Simulation summary

formula & symmetry & functional & remark & result \\
\hline
RaNiC2 & P4/nmm & r²SCAN+rVV10 & - & unit cell volume 176.2 Å³; number of atoms in the cell 8; volume per atom 22.03 Å³ \\
tetragonal Cu4 Si1 & I4/m, No. 87 & HSE06 & - & unit cell volume 119.8 Å³; number of formula units Z 2 \\
trigonal N3 Sc2 Y1 & P-3m1, No. 164 & PET-OMat-S (machine-learned potential) & - & unit cell volume 75.48 Å³; number of atoms in the cell 6 \\
orthorhombic Ni1 Sc1 Si4 Te2 Zr1 & Cmmm, No. 65 & r2SCAN & - & unit cell volume (36 atoms) 692.6 Å³ \\
monoclinic Al1 B2 O6 Sc1 & C2/c, No. 15 & r2SCAN & - & unit cell volume 323.2 Å³; number of atoms in the cell 40; volume per atom 8.080 Å³ \\
rhombohedral Ca4 Se1 Te3 & R3m, No. 160 & HISS & - & unit cell volume (hexagonal axes) 1010 Å³; number of formula units Z 3 \\
tetragonal Cu2 Hf1 Zr1 & P4mm, No. 99 & r2SCAN & - & unit cell volume 67.96 Å³; number of formula units Z 1 \\
tetragonal Ge3 H1 Mg5 & I4/mcm, No. 140 & PBE+D3(BJ) & - & unit cell volume 644.3 Å³; number of atoms in the cell 36 \\
α-AuO2F6 & - & optB88-vdW & - & unit cell volume 112.8 Å³; number of atoms in the cell 9; volume per atom 12.54 Å³ \\
rhombohedral Al1 Ca2 Mg3 & R-3m, No. 166 & r2SCAN & - & unit cell volume (hexagonal axes) 471.2 Å³; number of formula units Z 3; volume per atom 26.18 Å³ \\
MgInGaF6 & P312 & r2SCAN & - & unit cell volume 140.9 Å³; number of atoms in the cell 9 \\
ScAl5As5Se & P1 & r2SCAN & - & unit cell volume 226.1 Å³; number of formula units Z 1 \\
In3Al3Sb5As & P3m1 & PBEsol & - & unit cell volume 368.9 Å³; number of atoms in the cell 12 \\
monoclinic Ca1 O5 Te2 & P21/c, No. 14 & r2SCAN & - & unit cell volume (32 atoms) 546.9 Å³ \\
Ge3S5 & C2221 & r²SCAN+rVV10 & - & unit cell volume (Z = 20) 3762 Å³ \\
rhombohedral Hg1 S3 Te2 Zn4 & R3m, No. 160 & SevenNet-l3i5 (machine-learned potential) & - & unit cell volume (hexagonal axes) 761.6 Å³; number of atoms in the cell 30; volume per atom 25.39 Å³ \\
trigonal Ba1 Pd2 Sb2 Zr1 & P-3m1, No. 164 & MACE-MPA-0 (machine-learned potential) & - & unit cell volume 150.9 Å³; number of atoms in the cell 6 \\
trigonal Mo2 S2 Se1 Te1 & P3m1, No. 156 & PET-OMat-S+D3(BJ) (machine-learned potential) & - & unit cell volume 116.8 Å³; number of formula units Z 1 \\
Nb3AlC2 & P63/mmc & PBEsol & - & unit cell volume 158.3 Å³; number of formula units Z 2 \\
tetragonal K1 Na3 Se2 & P-4m2, No. 115 & PBEsol & - & unit cell volume (6 atoms) 172.9 Å³ \\
Hf2CoZnGe2 & P3m1 & r²SCAN-L & - & unit cell volume 96.17 Å³; number of formula units Z 1; volume per atom 16.03 Å³ \\
beta-HGaO2 & Pmn21, No. 31 & PBE & - & unit cell volume 65.92 Å³; number of atoms in the cell 8 \\
cubic Hf1 O6 Pb1 Sr2 & Fm-3m, No. 225 & revPBE & - & unit cell volume (Z = 4) 606.6 Å³ \\
post-perovskite Fe2O3 & - & r2SCAN & - & unit cell volume 191.9 Å³; number of atoms in the cell 20 \\
C10H8As3O6Ta & C2 & HSE06+D3 & - & unit cell volume 782.3 Å³; number of formula units Z 2; volume per atom 13.97 Å³ \\
cubic Se1 Te3 Zn4 & P-43m, No. 215 & PBEsol & - & unit cell volume 212.2 Å³; number of atoms in the cell 8 \\
K2MgTiO4 & Pca21 & r²SCAN+rVV10 & - & unit cell volume 1006 Å³; number of atoms in the cell 64; volume per atom 15.72 Å³ \\
orthorhombic Al1 As1 Cd1 Te1 & Pmn21, No. 31 & r2SCAN & - & unit cell volume (8 atoms) 225.4 Å³ \\
trigonal Al1 In2 N3 & P3m1, No. 156 & PBEsol & - & unit cell volume (Z = 1) 82.61 Å³; volume per atom 13.77 Å³ \\
tetragonal Cr1 O6 Sr2 Ta1 & I4/m, No. 87 & PBEsol & not the ground state & unit cell volume (Z = 2) 240.7 Å³ \\
W5Ge3 & I4/mcm & r2SCAN & - & unit cell volume 483.5 Å³; number of atoms in the cell 32 \\
rhombohedral Hg2 S3 Te2 Zn3 & R3m, No. 160 & r2SCAN & - & unit cell volume (hexagonal axes) 770.0 Å³; number of formula units Z 3 \\